| Crystal | Symmetry | Case | Functional | Result |
|---|---|---|---|---|
| ordered AlP0.5As0.5 | #156 | (11-20) facet, 9.8 Å thick | GGA-PBEsol | average nearest-neighbor distance 2.369 Å; height difference between the highest and lowest nuclei in the film 8.453 Å; shortest interatomic contact 2.307 Å |
| orthorhombic iron diselenide | - | biaxially strained by +2.4% in the (100) plane, cell otherwise fixed | GGA-PBEsol | average nearest-neighbor distance 2.377 Å; d_min(Fe–first shell) 2.377 Å; distance from Fe to its farthest first-shell neighbor 2.378 Å |
| AlBN2 | #156 | biaxially strained by +2.4% in the (10-10) plane, cell otherwise fixed | GGA-PBEsol | average nearest-neighbor distance 1.655 Å; d_min(N–first shell) 1.541 Å; distance from N to its farthest first-shell neighbor 1.938 Å |
| calcium cyanamide | #166 | biaxially strained by +1.6% in the (0001) plane, cell otherwise fixed | r²SCAN | average nearest-neighbor distance 1.547 Å; d_min(Ca–first shell) 2.494 Å; distance from Ca to its farthest first-shell neighbor 2.494 Å |